Computed values

PET-MAD-S 1.6 (machine-learned potential) predicts that the (11-20) surface of CaCu3 [R-3m] (4.1 Å film) has a surface energy of 1.26 J/m2. r2SCAN+U gives the (11-23) surface of Ta2Pd4O9 [P-3c1] (remark: perhaps lowered by a distortion) a surface energy of 0.82 J/m2. r2SCAN+rVV10 gives the (10-11) surface of CuTlTe [P-6m2] a surface energy of 0.45 J/m2. DFT (r2SCAN) predicts that the (0 0 1) surface of Ag2SiS3 [P2_1/c] (terminated by a half-occupied layer of Ag, with 2 S, Ag, S, 2 Si, S, Ag, 2 S, 2 Ag and 2 S beneath) has a surface energy of 0.22 J/m2. DFT (r2SCAN) predicts that the (0 0 1) surface of Pb3SeTe2 [Immm] (20.1-Å-thick slab) has a surface energy of 0.36 J/m2. DFT (r2SCAN) gives the (0001) surface of LaLi6As3 [P6_3mc] (remark: may be polar) a surface energy of 0.52 J/m2. DFT (r2SCAN) predicts that the (0 0 1) surface of ordered Na0.5Li0.5LuN4O12 [P1] has a surface energy of 0.12 J/m2. r2SCAN+rVV10 predicts that the (0 0 1) surface of 1T'-MoTe2 has a surface energy of 0.18 J/m2.